DFT results

Al5P4As (space group I-4m2, No. 119) by PET-OMAD-S (machine-learned potential) -> formation energy from the elements -0.54 eV atom⁻¹
YTaGe (space group P4/nmm) by r²SCAN+rVV10 -> bulk modulus K 115 GPa